[GGA-PBEsol] TiPd2In in P63/mmc: volume of the unit cell (8 atoms) = 135.6 Å³, volume per atom = 16.96 Å³
[PET-OMAD-S (machine-learned potential)] LuIn3 in Pm-3m: volume of the unit cell = 92.90 Å³, number of formula units Z = 1, volume per atom = 23.22 Å³
[SevenNet-l3i5 (machine-learned potential)] AlNi in P2_13: volume of the unit cell = 98.68 Å³, number of formula units Z = 4
[r²SCAN] Al4Mg8La in I4/mmm: volume of the unit cell (Z = 2) = 558.5 Å³
[r²SCAN] PdRh2LaB in P4/mmm: volume of the unit cell (Z = 1) = 78.85 Å³
[r²SCAN] irarsite (IrAsS) in P2_13: volume of the unit cell (Z = 4) = 196.2 Å³
[PET-OMat-S (machine-learned potential)] AlNiAg2Te4 in C2: volume of the unit cell = 469.4 Å³, number of formula units Z = 2
[r2SCAN+rVV10] PtFr2S2 in Immm: volume of the unit cell = 296.7 Å³, number of atoms in the cell = 10
[r²SCAN] Ga5Mn2Nb in I4/mmm: volume of the unit cell (Z = 2) = 235.2 Å³
[r²SCAN] rock-salt TiN in Fm-3m: volume of the unit cell (8 atoms) = 76.26 Å³, volume per atom = 9.533 Å³
[r2SCAN+rVV10] IrThCa in Pnma: volume of the unit cell (Z = 4) = 316.8 Å³
[PET-OMat-S (machine-learned potential)] SnSc6GeS4 in C2/m: volume of the unit cell = 466.2 Å³, number of formula units Z = 2
[r²SCAN] Al3ZnMg2Sb3Te3 in Cm: volume of the unit cell = 733.7 Å³, number of formula units Z = 2, volume per atom = 30.57 Å³
[r2SCAN+SOC] VTa2B4 in Immm: volume of the unit cell (Z = 2) = 137.3 Å³, volume per atom = 9.804 Å³
[RPBE] AlInP2 in P-4m2: volume of the unit cell = 95.83 Å³, number of atoms in the cell = 4
[LDA] ZnAg3 in Pm-3m: volume of the unit cell = 61.47 Å³, number of atoms in the cell = 4
[revPBE+D3] Fe2Ge3 in P-4c2: volume of the unit cell (20 atoms) = 263.4 Å³
[MACE-MPA-0 (machine-learned potential)] rock-salt YSb in Fm-3m: volume of the unit cell (8 atoms) = 240.6 Å³
[rSCAN] Li3SbS4 in I-43m: volume of the unit cell (16 atoms) = 322.1 Å³
[GGA-PBE] TiSnSi2O8 in Cmmm: volume of the unit cell (24 atoms) = 234.4 Å³, volume per atom = 9.768 Å³
[r2SCAN+rVV10] LaY2P3 in P21/m: volume of the unit cell = 292.2 Å³, number of formula units Z = 2
[SG4] Lu2In in P63/mmc: volume of the unit cell = 152.6 Å³, number of formula units Z = 2
[r²SCAN] Sn3Ge3C4 in R3m: volume of the unit cell (hexagonal axes) = 517.5 Å³, number of formula units Z = 3
[GGA-PBEsol] Hf3N in R-3c: volume of the unit cell (hexagonal axes, 24 atoms) = 406.3 Å³, volume per atom = 16.93 Å³
[r2SCAN0+SOC] GaHg2NaS4 in I-42m: volume of the unit cell (16 atoms) = 383.6 Å³
[HSE] Sn3SeS2 in P2_1: volume of the unit cell = 644.6 Å³, number of atoms in the cell = 24, volume per atom = 26.86 Å³
[GGA-PBEsol] Sn5STe4 in Imm2: volume of the unit cell (20 atoms) = 601.3 Å³
[r²SCAN] In3Zn5La2 in P-4m2: volume of the unit cell (Z = 1) = 221.1 Å³
[r2SCAN+U+rVV10] VWCl6 in P-31m: volume of the unit cell (8 atoms) = 197.0 Å³
[HSE06+D3] In2Te5 in Cmc2_1: volume of the unit cell (Z = 4) = 996.9 Å³, volume per atom = 35.60 Å³
[r²SCAN] La5RuGe3 in P63/mcm: volume of the unit cell = 515.0 Å³, number of atoms in the cell = 18
[SevenNet-l3i5 (machine-learned potential)] NiW2 in Fm-3m: volume of the unit cell = 192.3 Å³, number of formula units Z = 4